* Co (cobalt metal) (Fm-3m, No. 225): r²SCAN unit cell volume (4 atoms) 43.31 Å³
* BaSc5Ru4 (P4/nmm, No. 129): GGA-PBEsol unit-cell volume (Z = 2) 446.4 Å³, volume per atom 22.32 Å³
* Al3PAs2 (I-4m2, No. 119): GGA-PBE unit-cell volume 271.9 Å³, number of atoms in the cell 12
* Mo5Pd (Cmmm, No. 65): SevenNet-0 (machine-learned potential) unit cell volume 189.1 Å³, number of formula units Z 2, volume per atom 15.76 Å³
* Mn2NiAuSb2 (R3m): GGA-PBEsol unit cell volume (hexagonal axes, Z = 3) 338.6 Å³, volume per atom 18.81 Å³
* ordered Mg0.5Zn0.5O (R-3m, No. 166): HSE06 unit cell volume (hexagonal axes, 12 atoms) 114.1 Å³
* Nb4TiCN4 (P-6m2, No. 187): rSCAN unit cell volume (Z = 1) 109.1 Å³
* CuAl2-type Ta2Ni (I4/mcm, No. 140): GGA-PBEsol cell volume (Z = 4) 182.6 Å³